Simulation summary

We ran PBE0 on BrNaO₃ in P2₁3, cubic and found that its unit cell volume (Z = 4) is 305.8 Å³.